| formula | symmetry | theory | spin-only magnetisation [T] |
|---|---|---|---|
| vanadium oxide (VO2) | #9 | r2SCAN+SOC | 0.34 |
| intermetallic CrNiRu3 | #11 | r2SCAN+SOC | 0.11 |